Computed values

[r²SCAN] LuBN2 (space group I-42d): conventional cell volume (16 atoms) = 148.6 Å³
[r²SCAN] akimotoite (magnesium metasilicate): unit cell volume (hexagonal axes) = 262.8 Å³, number of formula units Z = 6
[r²SCAN] lanthanum cobalt oxide (La2Co2O5) (space group #46): unit cell volume (Z = 4) = 486.7 Å³
[GGA-PBEsol] Mg2Sc2Pt3 intermetallic (space group #166): volume of the conventional unit cell (hexagonal axes) = 382.9 Å³, number of formula units Z = 3
[rVV10] ordered TaMoSe2.5Te1.5 (space group #156): volume of the conventional unit cell = 289.2 Å³, number of atoms in the cell = 12
[PET-OMat-S (machine-learned potential)] MoNi3 intermetallic (space group #223): unit cell volume = 96.62 Å³, number of atoms in the cell = 8
[GGA-PBEsol] Pd3Al intermetallic (space group #225): volume of the conventional unit cell (16 atoms) = 230.7 Å³
[PET-OMat-S (machine-learned potential)] HfZrSnGeO8 (space group Pm): unit-cell volume = 144.5 Å³, number of atoms in the cell = 12, volume per atom = 12.04 Å³
[BLYP] Pt2Zn2Ga (space group P-3m1) (remark: doubtful: it relaxed to a cell whose proportions differ from the given one's by over 8%): unit cell volume (5 atoms) = 89.66 Å³
[GGA-PBEsol] Y3Ag4Al2 (space group C2/m): unit-cell volume (18 atoms) = 378.2 Å³
[GGA-PBE] HfSnS4 (space group I-4m2): volume of the conventional unit cell (Z = 2) = 312.6 Å³
[r²SCAN] Y4Cu2Cd3 intermetallic (space group #10): unit cell volume = 210.1 Å³, number of atoms in the cell = 9
[r2SCAN+U] iron titanium oxide (Fe2Ti2O7) (space group #12): conventional cell volume = 270.4 Å³, number of atoms in the cell = 22
[MS-PBEl] Y2AgGa intermetallic (space group #38): conventional cell volume = 195.3 Å³, number of formula units Z = 2
[r²SCAN] iridium bismuth sulfide (Ir6Bi5S2) (space group #166): unit cell volume (hexagonal axes) = 842.0 Å³, number of formula units Z = 3
[rVV10] COSe (space group #160): conventional cell volume (hexagonal axes) = 200.4 Å³, number of formula units Z = 3, volume per atom = 22.27 Å³
[r²SCAN] Chevrel-phase Mo6AgS8: volume of the unit cell (hexagonal axes, Z = 3) = 823.0 Å³
[GGA-PBE] B32 GaLi: unit cell volume (16 atoms) = 249.1 Å³, volume per atom = 15.57 Å³
[r2SCAN+U] platinum chromium titanium oxide (Pt2CrTiO6) (space group #2): volume of the unit cell = 867.2 Å³, number of atoms in the cell = 80
[GGA-PBEsol] KRbLiHgF6 (space group P4/nmm): conventional cell volume = 296.1 Å³, number of atoms in the cell = 20
[GGA-PBEsol] strontium lead vanadium oxide (SrPb2V2O8) (space group #166): unit cell volume (hexagonal axes) = 551.4 Å³, number of atoms in the cell = 39, volume per atom = 14.14 Å³
[MS2] Th3P4-type La3Se4: conventional cell volume = 734.7 Å³, number of formula units Z = 4
[GGA-PBE] iridium platinum nickel silicide (Ir2PtNiSi4) (space group #6): unit-cell volume = 113.6 Å³, number of atoms in the cell = 8
[PET-OMat-S (machine-learned potential)] Ge7Sn (space group #156): cell volume V = 204.1 Å³, number of formula units Z = 1